1. InZn3Cu3 (No. 11): r2SCAN volume of the conventional unit cell (14 atoms) 202.9 Å³
2. InSc2LaN (No. 123): PET-OMat-S (machine-learned potential) volume of the unit cell (Z = 1) 106.7 Å³, volume per atom 21.34 Å³
3. HfPt2Ni (P4/mmm): HSE06 unit cell volume (Z = 1) 59.97 Å³
4. BaCuCoAs2 (I-4m2): PBE unit cell volume 207.8 Å³, number of formula units Z 2, volume per atom 20.78 Å³
5. Ag2ZnSnTe4 (I-4): r2SCAN+rVV10 volume of the conventional unit cell 505.3 Å³, number of atoms in the cell 16, volume per atom 31.58 Å³
6. Hf6N2O (No. 162): PBEsol conventional cell volume 134.8 Å³, number of formula units Z 1
7. In6HgTe4 (No. 2): r2SCAN+rVV10 unit cell volume 334.7 Å³, number of atoms in the cell 11, volume per atom 30.43 Å³
8. Na2ZnGe2Se6 (I4/mcm): revPBE cell volume V (Z = 4) 1294 Å³
9. ordered ZnSe0.5S0.5 (No. 115): r2SCAN volume of the unit cell 84.44 Å³, number of atoms in the cell 4
10. Cr3O4 (I41/amd): r2SCAN+U volume of the conventional unit cell (Z = 4) 291.2 Å³
11. ZrInCuTe4 (No. 129): r2SCAN+rVV10 cell volume (14 atoms) 356.7 Å³
12. SnInNi (No. 216): LAK unit cell volume (12 atoms) 249.6 Å³